{"formula": "monoclinic BaAgF6", "sg": "C2/m, No. 12", "xc": "DFT-r2SCAN", "unit-cell volume (Z = 2) [Å³]": 236.9}
{"formula": "monoclinic yttrium orthoniobate", "sg": "C2/m, No. 12", "xc": "PET-OMat-S+D3(BJ) (machine-learned potential)", "unit-cell volume (24 atoms) [Å³]": 373.1}
{"formula": "cubic LiCo4GaO8", "sg": "F-43m, No. 216", "xc": "r²SCAN+U", "unit-cell volume (Z = 4) [Å³]": 510.7}
{"formula": "ScAuGe", "sg": "P63mc", "xc": "DFT-PBEsol", "unit-cell volume (Z = 2) [Å³]": 109.2, "volume per atom [Å³]": 18.20}
{"formula": "orthorhombic Y4NiSn8", "sg": "Pmm2, No. 25", "xc": "DFT-r2SCAN", "unit-cell volume (13 atoms) [Å³]": 325.1}
{"formula": "triclinic AuGaTe2", "sg": "P1, No. 1", "xc": "PET-OMat-S+D3(BJ) (machine-learned potential)", "unit-cell volume [Å³]": 224.6, "number of atoms in the cell": 8, "volume per atom [Å³]": 28.08}
{"formula": "Cs2BaCdAs2", "sg": "P-4m2", "xc": "PET-OMAD-S+D3(BJ) (machine-learned potential)", "unit-cell volume [Å³]": 204.3, "number of atoms in the cell": 6}
{"formula": "ScURe4", "sg": "P63mc", "xc": "MACE-MPA-0 (machine-learned potential)", "unit-cell volume (12 atoms) [Å³]": 214.6, "volume per atom [Å³]": 17.89}
{"formula": "orthorhombic Ca2SnSb", "sg": "Amm2, No. 38", "xc": "DFT-PBEsol", "unit-cell volume (Z = 2) [Å³]": 231.3}
{"formula": "monoclinic In2GaAlO6", "sg": "Cm, No. 8", "xc": "DFT (LDA)", "unit-cell volume [Å³]": 226.2, "number of atoms in the cell": 20}
{"formula": "tetragonal V2TaSi2", "sg": "P4/mbm, No. 127", "xc": "DFT-PBEsol", "unit-cell volume [Å³]": 136.9, "number of formula units Z": 2}
{"formula": "tetragonal LuMn2Sn2", "sg": "I4/mmm, No. 139", "xc": "DFT-HSE06", "remark": "not the ground state", "unit-cell volume (10 atoms) [Å³]": 230.4}
{"formula": "tetragonal KIr2SbAs", "sg": "P4/nmm, No. 129", "xc": "DFT-r2SCAN", "unit-cell volume (10 atoms) [Å³]": 235.6}
{"formula": "orthorhombic AcBr2I", "sg": "Cmcm, No. 63", "xc": "DFT-PBEsol", "unit-cell volume (16 atoms) [Å³]": 526.6, "volume per atom [Å³]": 32.91}
{"formula": "tetragonal Ca2Cu4AgGa3", "sg": "P-4m2, No. 115", "xc": "DFT-r2SCAN", "unit-cell volume (Z = 1) [Å³]": 178.4}
{"formula": "orthorhombic tungsten dioxydifluoride", "sg": "Cmcm, No. 63", "xc": "DFT (LDA)", "unit-cell volume [Å³]": 239.5, "number of atoms in the cell": 20}